Ba1 Li3 P2 (C2/m, no. 12) / DFT (r2SCAN) / energy above the ground-state hull 5 meV/atom / E_coh 3.22 eV atom⁻¹ / crystallographic density Dx 3.09 g/cm^3
ordered KI0.5Cl0.5 (R-3m, no. 166) / r2SCAN+rVV10 / energy above the ground-state hull 18 meV/atom / E_coh 3.13 eV atom⁻¹ / crystallographic density Dx 2.76 g/cm^3 / ΔEf with SOC -1.965 eV atom⁻¹
Ba1 Cl8 Mn1 Na2 (P2/m, no. 10) / r2SCAN+U+rVV10 / energy above the ground-state hull 82 meV/atom / crystallographic density Dx 2.89 g/cm^3
Br6 Ga1 In1 U1 (P-31c, no. 163) / r2SCAN+U / energy above the ground-state hull 105 meV/atom / crystallographic density Dx 4.34 g/cm^3